Calculations on the Pb₃ZnLa₅ (0001) surface (P6₃/mcm, #193) with r2SCAN meta-GGA yield a surface energy γ of 0.8 J/m².
With r2SCAN meta-GGA, we obtain for GaTi₂N (R3m, #160) a formation energy per atom of -1.3 eV per atom.
Calculations on non-crystalline HfO₂–ZrO₂–Al₂O₃ (68.9 mol% HfO₂, 21.9 mol% ZrO₂, 9.3 mol% Al₂O₃) with r2SCAN with HSE06's shift (remark: a learned potential made the glass) yield a calculated optical gap E_opt from Tauc extrapolation of 5.302 eV and an index of refraction at 633 nm of 2.069.
Calculations on SrRhSb (P21/c) with r2SCAN+rVV10 yield a principal EFG component V_zz at the Sr site of -3.68 ×10²¹ V/m², an asymmetry parameter of the electric field gradient at Sr of 0.73, an absolute value of eQV_zz/h at the strontium nucleus of 27.2 MHz, a highest nuclear quadrupole resonance frequency of strontium of 4.33 MHz, a principal EFG component V_zz at the Rh site of -6.42 ×10²¹ V/m² and an asymmetry parameter of the electric field gradient at Rh of 0.88.
Calculations on NiNbTeSe (Pmna, #53) with r2SCAN+rVV10 yield an unscreened Drude plasma frequency ħω_p of 1.93 eV, a smallest eigenvalue of the unscreened plasma frequency tensor of 1.25 eV, a lowest plasmon excitation energy of 19.61 eV, a fraction of incident sunlight absorbed by an opaque specimen of 57 %, a visible transmittance T_vis at a film thickness of 10 nm of 31 % and an energy width ΔE of the hyperbolic window of 0.00 eV.
With OFR2, we obtain for ZnPd₃Y₂Si₄ (P4̄m2, #115) (+2% biaxial strain in the (001) plane, other dimensions held) a D(E) averaged from about 0.2 eV below to about 0.2 eV above E_F of 0.310 states/eV per atom, an energy difference ΔE with respect to the unstrained lattice of 9.902 meV/atom and an avg. in-plane stress (+ = tension) of 4.848 GPa.
With PET-MAD-S 1.6 (machine-learned potential), we obtain for Zr₂Cu (C2/m, #12) a min. optical phonon freq. at Γ (imag. as negative) of 84.75 cm^-1.
With r2SCAN meta-GGA, we obtain for Pd₂Co₃Fe (P2/m, #10) a D(E) averaged from about 0.2 eV below to about 0.2 eV above E_F of 0.708 states/eV per atom, a spin polarization near E_F of -65.31 % and a largest on-site spin moment of 3.049 μ_B.
With r2SCAN meta-GGA, we obtain for RbLaMo2O8 (P4/nnc) an optical permittivity ε_opt of 3.46, a lattice contribution to the static dielectric constant of 6.47, a refractive index n of 1.86, a birefringence magnitude of 0.010, a sub-bandgap reflectance of 0.091 and an α_e of 21.2 Å³ per formula unit.
With r2SCAN shifted to the HSE06 gap, we obtain for Cu2(HF)2(HF2)F2 (C2/c) a calculated onset energy in excess of the band gap E_g of 0.03 eV, a photon energy hν at the 10 per micron onset of direct absorption of 0.68 eV and an α_dir(589 nm) of 0.44 per μm.
With r2SCAN meta-GGA, we obtain for Cu2GaAlSeS3 (P1) a formation energy per atom of -0.8 eV per atom.
With r2SCAN meta-GGA, we obtain for AlAuNb (P6̄m2, #187) an Im ε_inter at ħω = 0.5 eV of 25, an Im ε_inter at ħω = 0.75 eV of 33, an Im ε_inter at ħω = 1 eV of 38, an Im ε_inter at ħω = 1.25 eV of 33, an Im ε_inter at ħω = 1.5 eV of 25 and an Im ε_inter at ħω = 2 eV of 23.